With r2SCAN+rVV10, we obtain for Rb2CuMoSe4 (space group Fddd) a cell volume V (64 atoms) of 1889 Å³.
With r2SCAN+rVV10, we obtain for GaCl2F (space group Pnna) a cell volume V (16 atoms) of 384.5 Å³ and a volume per atom of 24.03 Å³.
With DFT-PBEsol, we obtain for TaNbWRu₃ (space group Pm, #6) a cell volume V of 91.17 Å³ and a number of atoms in the cell of 6.
Calculations on GeS₂ (space group Ibam, #72) with PBE+D3(BJ) yield a cell volume V of 303.0 Å³ and a number of formula units Z of 4.
Calculations on Ti₄Mn₃Ru (space group Pmmm, #47) with DFT-PBEsol yield a cell volume V of 105.0 Å³ and a number of formula units Z of 1.
Calculations on fluorite-type BaBr₂ with r2SCAN+D3(BJ) yield a cell volume V of 452.7 Å³ and a number of atoms in the cell of 12.
Calculations on ThFe₂Al₁₀ (space group Cmcm, #63) with DFT (r2SCAN) yield a cell volume V (Z = 4) of 816.9 Å³.
With r2SCAN+U, we obtain for Fe₃O₄ (space group C2/m, #12) a cell volume V (14 atoms) of 151.9 Å³.
Calculations on K5SiN3 (space group P21/m) with DFT (r2SCAN) yield a cell volume V of 2415 Å³ and a number of formula units Z of 8.
Calculations on MgHg2ZnS4 (space group R3m) with DFT-PBEsol yield a cell volume V (hexagonal axes) of 552.3 Å³ and a number of atoms in the cell of 24.
Calculations on Ta3P4 (space group Immm) with DFT-PBEsol yield a cell volume V (14 atoms) of 211.2 Å³.
With DFT-PBEsol, we obtain for GeSi₂C₃ (space group Cm, #8) a cell volume V of 135.1 Å³ and a number of formula units Z of 2.